Calculated properties

Crystal, Symmetry, Functional, Resistivity times mean free path along worst axis [×10⁻¹⁶ Ω m²]
Nb4CP2, "P-62m, hexagonal", r2SCAN, 24.9